DFT results

Cu$_{4}$HfTe$_{4}$ in I$\bar{4}$2m; HSE06+SOC; intrinsic conductivity normalised by the relaxation time τ at 900 K: 7.7e-05 ×10¹⁸ per Ω m s
MgCuP in Pnma; r2SCAN+SOC (remark: The undoped crystal's own electrons and holes change the coefficient by 10 μV/K or more up to 10¹⁸ per cm³ at 300 K, up to 10¹⁹ at 600 K and up to 10²⁰ at 900 K, and the second set's often at heavier doping and lower temperature too. Those values, of which some even have their sign reversed, hang on the gap, and on giving electrons and holes the same relaxation time. r2SCAN usually makes a gap too narrow. HSE06 gives these bands a gap of 0.50 eV); intrinsic conductivity normalised by the relaxation time τ at 300 K: 0.046 ×10¹⁸ per Ω m s; intrinsic conductivity normalised by the relaxation time τ at 600 K: 0.85 ×10¹⁸ per Ω m s; intrinsic conductivity normalised by the relaxation time τ at 900 K: 2.8 ×10¹⁸ per Ω m s